Calculated properties

- trigonal BaSrV₄N₈ (space group P3̄1m), at 600 K: r²SCAN median speed (heat carriers along the worst direction) 2.2 km/s, median lifetime (heat carriers along the worst direction) 10 ps